Computed values

## Ca$_4$N$_2$ClI [R$\bar{3}$m, #166]
DFT-LDA results
volume of the conventional unit cell (hexagonal axes): 465.9 Å³
number of formula units Z: 3

## CdCl$_2$ [R$\bar{3}$m, #166]
PBE+D3(BJ) results
cell volume (hexagonal axes, Z = 3): 226.4 Å³
volume per atom: 25.15 Å³

## RhSn [Pnma, #62]
r2SCAN meta-GGA results
unit cell volume: 150.0 Å³
number of formula units Z: 4
volume per atom: 18.75 Å³

## Ca$_2$Fe$_2$O$_5$ [Ima2, #46]
r²SCAN+rVV10 results
conventional cell volume (Z = 4): 439.6 Å³
volume per atom: 12.21 Å³